## NaFeO3 (space group R-3)
LAK results
calculated band gap: 1.6 eV

## ordered Sr₀.₅Ca₀.₅Zn₅ (space group Pmmm)
r2SCAN results
resistivity × MFP, worst axis: 15.2 ×10⁻¹⁶ Ω m²

## Mg₂ZnF₆ (space group P3̄m1), at 600 K
r2SCAN results
phonon thermal conductivity (κ_ph): 2.4 W/(m·K)
κ_lat without phonon-isotope scattering: 2.4 W/(m·K)
lattice thermal conductivity of a polycrystal with 100 nm grains: 2.2 W/(m·K)
lattice contribution to the thermal diffusivity: 0.68 mm²/s
heat capacity at constant volume (C_v): 3.51 MJ/(m³ K)
anharmonic phonon linewidth as a percentage of phonon frequency (weighted by heat capacity): 5.3

## DyNbO4 (space group C2/c), at 300 K
r2SCAN results
phonon frequency at 50% of cumulative κ_lat (grain size 100 nm): 86 cm^-1
phonon frequency at 90% of cumulative κ_lat (grain size 100 nm): 363 cm^-1